{"formula": "ZrTiCr2Ge2", "sg": "P21/m", "xc": "r2SCAN", "formation energy [eV/atom]": -0.5}
{"formula": "Ca5Sb4", "sg": "Cmce", "xc": "r²SCAN+rVV10 shifted to the HSE06 gap", "refractive index in the long-wavelength limit": 3.31, "electronic contribution to the dielectric constant": 11.0, "index of refraction n for 589 nm light": 3.97, "zero-frequency electronic birefringence Δn(0)": 0.198, "Δn(589 nm)": 0.110, "threshold energy for direct absorption of 1 per micrometer [eV]": 0.82}
{"formula": "MoTlCl6", "sg": "Fm-3m", "xc": "WC", "volume [Å^3/atom]": 41}
{"formula": "Rb2PtH4", "sg": "P4_2/mnm", "xc": "HSE06", "theoretical VBM–CBM gap [eV]": 4.5}
{"formula": "In3AlSb4", "sg": "P-43m", "case": "point defect V_Sb", "xc": "r²SCAN+rVV10 with HSE06 band edges", "remark": "further charges may be stable", "E_ZPL (hole capture, initial charge 0) [eV]": 0.43, "Franck-Condon shift dFC for capture of a hole by a center of charge 0 [eV]": 0.34, "mean phonon energy Eph for capture of a hole by the 0 charge state [meV]": 8, "lower limit of the Huang-Rhys parameter for hole capture at q = 0": 42.3, "classical activation energy for non-radiative capture of a hole by the defect with charge 0 [eV]": 0.01}
{"formula": "C8H8HoNO9", "sg": "P-1", "xc": "r²SCAN+rVV10", "Pugh ratio (K/G)": 2.00, "longitudinal wave speed cL [km/s]": 4.42, "vt [km/s]": 2.42, "average acoustic velocity [km/s]": 2.70, "θ_Debye [K]": 378, "minimum lattice contribution to the thermal conductivity [W/mK]": 1.1}
{"formula": "Li2MgRuO4", "sg": "P2/m", "xc": "r2SCAN", "n-type DOS effective mass [m_e]": 3.3, "electron effective density of states (Nc) at room temperature [cm⁻³]": 1.5e+20, "energy separation to the next conduction band of the same spin [eV]": 0.24, "hole mass [m_e]": 2.8, "density-of-states mass md* for holes [m_e]": 6.5, "NV (300 K) [cm⁻³]": 4.1e+20}
{"formula": "B2 ZrPd", "xc": "r2SCAN", "remark": "elastically unstable", "D_calc [g/cm3]": 8.82}
{"formula": "Cs2RbO", "sg": "P-3m1", "xc": "r²SCAN+rVV10", "D_calc [g/cm3]": 3.19, "energy relative to competing phases [meV/atom]": 103, "crystal binding energy relative to isolated atoms [eV/atom]": 2.10, "electronic density of states at the Fermi level N(EF) [per eV per atom]": 0.20}
{"formula": "CaMgPH", "sg": "R-3m", "case": "(11-20)-plane biaxial strain: +2%", "xc": "r2SCAN", "theoretical VBM–CBM gap [eV]": 1.7}
{"formula": "Gd2Si2O7", "sg": "P-1", "xc": "r2SCAN", "remark": "the magnetic order is undecided", "maximum atomic magnetic moment μ_max [Bohr magnetons]": 6.88, "net magnetization [T]": 0.00, "magnetic energy difference ΔE = E_other − EFM (lowest-energy other order) [meV per magnetic atom]": -1}
{"formula": "NbIrCo2", "sg": "Amm2", "xc": "r²SCAN-L", "theoretical VBM–CBM gap [eV]": 0.0}
{"formula": "SrCaZnAsP", "sg": "Cmc2_1", "case": "holes", "xc": "HSE06+SOC", "max. power factor/τ (T = 600 K) [×10¹⁰ W/(m K² s)]": 17, "max. power factor/τ (T = 900 K) [×10¹⁰ W/(m K² s)]": 32}
{"formula": "Cu5Sn2S7", "sg": "C2", "xc": "r2SCAN", "⟨q_Bader⟩(Cu) [e]": 0.57, "⟨q_Bader⟩(Sn) [e]": 1.49, "⟨q_Bader⟩(S) [e]": -0.83}
{"formula": "Li4AlRh3O8", "sg": "R-3m", "xc": "r²SCAN shifted to the HSE06 gap", "threshold energy for direct absorption of 1 per micrometer [eV]": 3.61, "theoretical absorption onset relative to the band gap [eV]": 0.25, "threshold energy for direct absorption of 10 per micrometer [eV]": 3.78, "absorption coefficient at 589 nm from direct transitions [per μm]": 0.00, "theoretical maximum power conversion efficiency of a 0.5 μm thick solar cell from direct absorption [%]": 1.0}
{"formula": "Cd4TeSe3", "sg": "Pmm2", "case": "point defect C_Te", "xc": "the study of a defect (r²SCAN+rVV10, along one configuration coordinate)", "defect luminescence FWHM at room temperature [eV]": 0.30, "Huang-Rhys factor of the defect": 18.0}